| formula | symmetry | functional | remark | result |
|---|---|---|---|---|
| La2Rh3ZnP4 | P-4m2 | DFT-r2SCAN | - | volume of the unit cell (Z = 1) 172.6 Å³ |
| Cu2LiNaTe2 | R3m | DFT-HSE06 | - | volume of the unit cell (hexagonal axes) 391.0 Å³; number of formula units Z 3 |
| Al3Pd2Co | P4/mmm | HISS | doubtful: it relaxed to a cell whose proportions differ from the given one's by over 8% | volume of the unit cell 81.44 Å³; number of formula units Z 1 |
| Fe5Si7 | I4mm | DFT-r2SCAN | doubtful | volume of the unit cell (24 atoms) 302.1 Å³ |
| TaAuPb2O6 | Fm-3m | SevenNet-l3i5 (machine-learned potential) | - | volume of the unit cell 575.3 Å³; number of atoms in the cell 40; volume per atom 14.38 Å³ |
| SnSi7Ge8 | P-4m2 | PET-OMat-S (machine-learned potential) | - | volume of the unit cell 365.3 Å³; number of formula units Z 1; volume per atom 22.83 Å³ |
| gamma-MgH2 | Pbcn | PET-OMat-S (machine-learned potential) | - | volume of the unit cell 120.4 Å³; number of formula units Z 4 |
| Sn2Sc6S | P-3m1 | SevenNet-0 (machine-learned potential) | - | volume of the unit cell 198.9 Å³; number of atoms in the cell 9 |
| NiPtSi2 | Pmc2_1 | DFT-PBE | - | volume of the unit cell (8 atoms) 110.2 Å³; volume per atom 13.77 Å³ |
| Eu | P63/mmc | DFT-PBEsol | - | volume of the unit cell 76.13 Å³; number of atoms in the cell 2 |
| Ni2Co2Fe | I4mm | PET-OMat-S (machine-learned potential) | - | volume of the unit cell (Z = 2) 109.6 Å³ |
| La3B2C2O2 | C2/m | AM05 | - | volume of the unit cell (Z = 2) 261.7 Å³ |
| CuHo3SiSe7 | P6_3 | DFT-r2SCAN | - | volume of the unit cell (Z = 2) 546.7 Å³ |
| MgCoGe | P4/nmm | MACE-MPA-0 (machine-learned potential) | - | volume of the unit cell (6 atoms) 94.14 Å³ |
| Ga3Hf2 | Cmcm | DFT-r2SCAN | - | volume of the unit cell 353.3 Å³; number of atoms in the cell 20 |
| Ni3PdIn4 | Im-3m | DFT-HSE06 | - | volume of the unit cell (16 atoms) 252.8 Å³ |
| HfNbN2 | P4/mmm | DFT-PBE | - | volume of the unit cell (4 atoms) 44.65 Å³; volume per atom 11.16 Å³ |
| NaTlS2 | I4/mcm | DFT-r2SCAN | - | volume of the unit cell (16 atoms) 372.3 Å³ |
| AgScBaSe3 | Cmcm | DFT-r2SCAN | - | volume of the unit cell 614.4 Å³; number of formula units Z 4 |
| Pb3Si3N8 | P-6 | DFT-PBE | - | volume of the unit cell (14 atoms) 198.5 Å³ |
| V2NbC | Cmcm | PET-OMAD-S (machine-learned potential) | - | volume of the unit cell 185.5 Å³; number of atoms in the cell 16; volume per atom 11.59 Å³ |
| Ru3TmB2 | P6/mmm | DFT-r2SCAN | - | volume of the unit cell (6 atoms) 77.40 Å³ |
| Al2LuYO6 | I-42m | MACE-MPA-0 (machine-learned potential) | - | volume of the unit cell (20 atoms) 202.3 Å³ |
| YCu4Zn2 | I4/mmm | r2SCAN+rVV10 | - | volume of the unit cell 199.5 Å³; number of formula units Z 2 |
| LiAl2SbO6 | R3 | DFT-r2SCAN | - | volume of the unit cell (hexagonal axes, 30 atoms) 285.6 Å³ |
| Ag2Y | I4/mmm | BEEF-vdW | - | volume of the unit cell (6 atoms) 133.8 Å³; volume per atom 22.30 Å³ |
| Zn3MgTe4 | P3m1 | BLYP | - | volume of the unit cell 264.2 Å³; number of formula units Z 1; volume per atom 33.03 Å³ |
| Mg3Ag2Al4 | C2/m | DFT-r2SCAN | - | volume of the unit cell (18 atoms) 340.7 Å³; volume per atom 18.93 Å³ |
| Si3Sn2Ge | Cm | PET-OMat-S (machine-learned potential) | - | volume of the unit cell (24 atoms) 617.4 Å³ |
| BiNaK2 | P6_3/mmc | DFT-PBE | - | volume of the unit cell (Z = 2) 326.6 Å³ |
| monoclinic gallium sesquisulfide | Cc | DFT-PBE | - | volume of the unit cell (20 atoms) 460.3 Å³; volume per atom 23.02 Å³ |
| ScNaS2 | R-3m | PET-MAD-S 1.6+D3(BJ) (machine-learned potential) | - | volume of the unit cell (hexagonal axes, 12 atoms) 236.1 Å³ |